Calculated properties

r2SCAN run on zircon-type TaBO4, temperature: 300 finished: LTC in the direction of easiest heat flow at 300 K from the phonon Boltzmann equation at the r2SCAN level = 51.87 W m-1 K-1, lattice contribution to the thermal conductivity along the least conducting axis at 300 K, calculated by solving the BTE with the r²SCAN functional = 42.99 W m-1 K-1, ratio of maximum to minimum directional lattice thermal conductivity at 300 K from the Boltzmann transport equation with the r2SCAN functional = 1.21, directionally averaged lattice thermal conductivity κl at 300 K for a monoisotopic composition (Peierls–Boltzmann equation, r2SCAN) = 46.11 W m-1 K-1, mean relative phonon linewidth at 300 K (BTE, r2SCAN) = 0.6 %, coherence fraction κC/(κP + κC) at 300 K from r2SCAN BTE calculations = 1 %
r2SCAN run on TiFeCo2 (Fm-3m, No. 225) finished: shear elastic modulus = 104 GPa, Young's modulus (Y) = 262 GPa
r2SCAN run on Na2ZrF6 (P-31m, No. 162) finished: net spin moment = 0.00 μB/atom
r2SCAN run on SrB2S4 (I422, No. 97) finished: net spin moment = 0.00 μB/atom
r2SCAN+rVV10 run on AgIn2Te3I (P1, No. 1) finished: net spin moment = 0.00 μB/atom
r2SCAN+rVV10 run on CsScO2 (Pna21, No. 33), gap: HSE06, wavelength: 589, thickness: 500 finished: calculated Kane energy parameter of the lowest vertical band-to-band transition = 0.00 eV
r2SCAN run on PdCu2H2 (I4/mmm, No. 139) finished: mass density = 8.82 g/cm^3, DOS(EF) = 0.198 per eV per atom
r2SCAN run on Y2Pt3Si5 (Ibam, No. 72) finished: atomic volume = 17.0 A^3/atom
HSE06 run on CsScI4 (I-4, No. 82) finished: calculated band gap = 3.93 eV
r2SCAN run on Pd15Al16 (Fm-3m, No. 225) finished: atomic volume = 14.5 A^3/atom
r2SCAN+rVV10 run on SrNb2WSe6 (P-6, No. 174) finished: net spin moment = 0.00 μB/atom
r2SCAN run on MgCd(SCN)4 (Pc, No. 7) finished: atomic volume = 23.3 A^3/atom